Computed values

1. Fe13Ge3 in Pm-3m: r²SCAN with spin–orbit coupling orbital moments (spins along a, Ge) 0.003 μB
2. MnNbVO6 in #8: r²SCAN with spin–orbit coupling orbital moments (spins along b, V) -0.002 μB